DFT results

[hybrid DFT (HSE06)] K2MoO4 in C2/m: electronic permittivity = 2.48, lowest optical vibration at Γ = 34 cm⁻¹, highest vibration at Γ, with the longitudinal shift = 937 cm⁻¹